First-principles data

We ran r2SCAN on Ca4Hf4O11 (Pm) (remark: signs depend on the cell's orientation) and found that its Pockels coefficient (r31) is 6.59 pm/V, its Pockels coefficient (r53) is 5.15 pm/V, its Pockels coefficient (r11) is 2.96 pm/V, its Pockels coefficient (r51) is -2.20 pm/V, its Pockels coefficient (r13) is -1.61 pm/V and its Pockels coefficient (r42) is -1.39 pm/V. We ran HSE06 on the Al(Zn)-Vac(Ga) associate in InGaZnO4 (P2/m, no. 10) (modeled as an ordered alloy) (remark: Al_Zn–v_Ga can rearrange into a lower defect) and found that its metastable transition level above valence band (0/-1) is 1.25 eV and its metastable transition level below conduction band (0/-1) is 1.73 eV. We ran r2SCAN on LaAu2Zn3 (P6/mmm, no. 191) and found that its interband ε2 (3 eV) is 6.7 and its interband ε2 (5 eV) is 7.7. We ran PBEsol on CaCu2Se2 (P-3m1, no. 164) and found that its hole mass (harmonic mean over directions) is 0.227 m_e.